r2SCAN predicts that a (211) slab of cubic AuIrTa6 in Pm-3, cubic has a surface energy γ of 2.80 J/m2.
r2SCAN gives tetragonal GaIn3Cu2 in P-4m2, tetragonal a square root of the Fermi-surface average of v_F² of 12.42 10⁵ m/s, an ω_p,a of 8.10 eV, a plasma frequency along the b axis of 8.10 eV and an unscreened plasma frequency along c of 7.84 eV.
r2SCAN+rVV10 with HSE06 band edges gives Pm-3m SrTiO3(110) on Cmc21 Bi2SiO5(110) an E_v(SrTiO3) - E_v(Bi2SiO5) of -0.177 eV and an E_c(SrTiO3) - E_c(Bi2SiO5) of -0.579 eV.
r2SCAN predicts that tetragonal SnFeOS in P4/nmm, tetragonal has a Bader partial charge averaged over Fe sites of 1.36 e, a Bader partial charge averaged over Sn sites of 1.02 e, a Bader partial charge averaged over O sites of -1.32 e and a Bader partial charge averaged over S sites of -1.06 e.